crystal; space group; theory; result
La2 S4 Y3; C2/m; r²SCAN; "energy above hull 51 meV/atom; cohesive energy 5.60 eV/atom; states at Fermi level 0.53 per eV per atom; unenhanced Sommerfeld coefficient 11.25 mJ/(mol K²); density 5.02 g/cm³"
Ca1 Cu4 Ni1; P-6m2; r²SCAN; "energy above hull 0.0 meV/atom; cohesive energy 3.83 eV/atom; states at Fermi level 0.34 per eV per atom; unenhanced Sommerfeld coefficient 4.74 mJ/(mol K²); density 6.81 g/cm³"
Pt1 Sc2 Y1; Cmcm; r²SCAN; "energy above hull 44 meV/atom; cohesive energy 5.21 eV/atom; states at Fermi level 1.32 per eV per atom; unenhanced Sommerfeld coefficient 12.44 mJ/(mol K²); density 6.50 g/cm³; formation energy with spin-orbit coupling -0.751 eV/atom"
Au6 Cr1 Ga1; Fmmm; r²SCAN; "energy above hull 49 meV/atom; cohesive energy 3.42 eV/atom; states at Fermi level 0.34 per eV per atom; unenhanced Sommerfeld coefficient 6.48 mJ/(mol K²); density 15.9 g/cm³; formation energy with spin-orbit coupling -0.065 eV/atom"
Ir3 Rh1; Pm-3m; r²SCAN; "energy above hull 10 meV/atom; cohesive energy 6.71 eV/atom; states at Fermi level 0.95 per eV per atom; unenhanced Sommerfeld coefficient 8.96 mJ/(mol K²); density 20.05 g/cm³; formation energy with spin-orbit coupling -0.023 eV/atom"
Nb2CoB2; Cmmm; r²SCAN; "energy above hull 18 meV/atom; cohesive energy 6.66 eV/atom; states at Fermi level 0.31 per eV per atom; unenhanced Sommerfeld coefficient 3.65 mJ/(mol K²); density 7.75 g/cm³"
Au3 Ca2 Si4 Zn1; P-4m2; r²SCAN; "energy above hull 36 meV/atom; cohesive energy 3.92 eV/atom; states at Fermi level 0.26 per eV per atom; unenhanced Sommerfeld coefficient 6.0 mJ/(mol K²); density 7.60 g/cm³; formation energy with spin-orbit coupling -0.487 eV/atom"
Au1 Ca1 La1 Rh1; Amm2; r²SCAN; "energy above hull 54 meV/atom; cohesive energy 4.50 eV/atom; states at Fermi level 0.53 per eV per atom; unenhanced Sommerfeld coefficient 5.00 mJ/(mol K²); density 8.13 g/cm³; formation energy with spin-orbit coupling -0.785 eV/atom"